Computed values

diffusion Monte Carlo on cohesion (with LDA's fixed nodes) predicts that orthorhombic Sb₃AsS₆ (Pmc2₁, #26) has a DMC cohesive energy of 2.925 eV per atom.

diffusion Monte Carlo on cohesion (with LDA's fixed nodes) predicts that trigonal CsSc(SeO₄)₂ (P-3, #147) has a DMC cohesive energy of 4.34 eV per atom.

diffusion Monte Carlo on cohesion (with LDA's fixed nodes) gives cubic ZnBe₃Se₄ (P-43m, #215) a DMC cohesive energy of 3.58 eV per atom.